HfO$_{2}$ (space group Pca2$_{1}$, no. 29) / DFT-PBEsol / cell volume (Z = 4) 130.6 Å³
Al4ZrNbO10 (space group Amm2) / SevenNet-l3i5 (machine-learned potential) / cell volume (Z = 2) 364.6 Å³
NiGeP (space group P21/c) / DFT-r2SCAN / cell volume 172.9 Å³ / number of formula units Z 4
phenacite (Be$_{2}$SiO$_{4}$) / optB86b-vdW / cell volume (hexagonal axes) 1128 Å³ / number of atoms in the cell 126 / volume per atom 8.950 Å³
V2RuGe (space group P21/m) / DFT-r2SCAN / cell volume 106.5 Å³ / number of formula units Z 2
AuK$_{5}$O$_{2}$Se (space group P4/mmm, no. 123) / DFT-r2SCAN / cell volume (Z = 1) 253.9 Å³ / volume per atom 28.21 Å³
TbBa$_{2}$SbO$_{6}$ (space group Fm$\bar{3}$m, no. 225) / DFT-r2SCAN / cell volume 604.8 Å³ / number of atoms in the cell 40
MoCrYN$_{4}$ (space group Cmcm, no. 63) / DFT-r2SCAN / cell volume (Z = 4) 374.4 Å³ / volume per atom 13.37 Å³
Pb$_{2}$HfGeO$_{8}$ (space group Imm2, no. 44) / DFT-r2SCAN / cell volume 297.6 Å³ / number of atoms in the cell 24
HfTaTe4 (space group P2/m) / r²SCAN+D3(BJ) / cell volume 171.5 Å³ / number of formula units Z 1
TiRuSi (space group Ima2) / DFT-PBE / cell volume 515.2 Å³ / number of formula units Z 12
ZrHo$_{2}$CaN$_{4}$ (space group I4/mmm, no. 139) / DFT-r2SCAN / cell volume 219.7 Å³ / number of formula units Z 2